Simulation summary

compound; space group; case; functional; remark; result
Al2 La3 Pt4; C2/m, monoclinic; -; DFT (r2SCAN); -; "reflectivity (450 nm) 44 %; reflectivity (550 nm) 50 %; reflectivity (633 nm) 55 %; reflectivity (650 nm) 56 %"
inverse spinel dicobalt titanate; Imma, orthorhombic; -; r2SCAN+U; -; mean atomic volume 11 Å³ per atom
Ca1 Ge1 La2 N1; P4/mmm, tetragonal; -; DFT (r2SCAN); -; "unsigned quadrupole coupling constant (QCC) of La 145 MHz; highest-frequency La NQR line 31.2 MHz; Vzz at the Ge nucleus -2.89 ×10²¹ V/m²; quadrupole asymmetry parameter for germanium 0.00; unsigned quadrupole coupling constant (QCC) of Ge 13.7 MHz; highest-frequency Ge NQR line 2.28 MHz"
Ba1 Bi1 O6 Ru1; P312, trigonal; -; DFT (r2SCAN); -; "elastic constant C11 175 GPa; elastic constant C12 97.5 GPa; elastic constant C13 51.4 GPa; elastic constant C33 92.6 GPa; elastic constant C44 32.3 GPa; elastic constant C15 -13.8 GPa"
Y3Cu2Pd2Ga4; Cm; +4.5% biaxial strain in the (001) plane; DFT (PBEsol); -; mean atomic volume 19 Å³ per atom
Ca3 Mo1 O6; P21/c, monoclinic; CB electrons; HSE06 with spin–orbit coupling; -; "Seebeck coefficient at 600 K and a carrier concentration of 1e+18 cm⁻³ -703 μV K⁻¹; Seebeck coefficient at 600 K and a carrier concentration of 1e+19 cm⁻³ -505 μV K⁻¹; Seebeck coefficient at 600 K and a carrier concentration of 1e+20 cm⁻³ -314 μV K⁻¹; Seebeck coefficient at 600 K and a carrier concentration of 1e+21 cm⁻³ -151 μV K⁻¹"
F3 O2 Rb2 V1; Pnma, orthorhombic; -; DFT (r2SCAN); -; r2SCAN gap without SOC 3.42 eV
Ga1 Hf1 Mn6 Sn5; P-6m2, hexagonal; -; DFT (r2SCAN); -; "mean Hf Bader volume 17.1 Å3; mean Mn Bader volume 13.6 Å3; mean Ga Bader volume 18.5 Å3; mean Sn Bader volume 23.3 Å3"
TiV2N3; P-3m1; -; DFT (r2SCAN); -; mean atomic volume 9 Å³ per atom
Mo2 Nb2 O11; R-3m, rhombohedral; nanosheet, 2-layer-thick film; HSE06+D3; doubtful; hole conductivity effective mass (directional harmonic mean) 1.422 mₑ
CaPdGa; P-62m; -; DFT (r2SCAN); -; "number of 4d electrons per palladium atom in filled states 9.5; occupied Pd 4d band centre relative to EF -3.31 eV; number of 4s electrons per gallium atom in filled states 1.4; occupied Ga 4s band centre relative to EF -6.11 eV; number of 4p electrons per gallium atom in filled states 2.4; occupied Ga 4p band centre relative to EF -2.54 eV"
TlOs(PO4)2; P-3; 189Os Mössbauer spectrum; DFT (r2SCAN); -; osmium isomer shift δIS (rel. to Ir-189 source) 0.26 mm/s